1. RbBaAs3 in C2/m: r2SCAN+rVV10 electron density of states mass 3.2 m_e, effective density of conduction states at 300 K 1.5e+20 per cm³, distance to the next conduction band 0.16 eV, hole mass 2.5 m_e, hole density of states mass 3.3 m_e, effective density of valence states at 300 K 1.5e+20 per cm³
2. FePaSi2O8 in I-4m2: r2SCAN+U electron density of states mass 16 m_e, effective density of conduction states at 300 K 1.6e+21 per cm³, distance to the next conduction band of its spin 0.01 eV, hole mass 2.1 m_e, hole density of states mass 6.5 m_e, effective density of valence states at 300 K 4.1e+20 per cm³
3. InCrO3 in Pnma: r2SCAN+U electron density of states mass 0.35 m_e, effective density of conduction states at 300 K 5.3e+18 per cm³, distance to the next conduction band of its spin 0.97 eV, hole mass 3.5 m_e, hole density of states mass 3.9 m_e, effective density of valence states at 300 K 1.9e+20 per cm³
4. K5PaS5 in C2/m: r2SCAN+rVV10 electron density of states mass 25 m_e, effective density of conduction states at 300 K 3.2e+21 per cm³, distance to the next conduction band 0.06 eV, hole mass 6.1 m_e, hole density of states mass 12 m_e, effective density of valence states at 300 K 1.1e+21 per cm³